WC run on GaAu2Mg (P63/mmc), (11-20) plane strained biaxially by +1% finished: calculated electronic band gap = 0.0 eV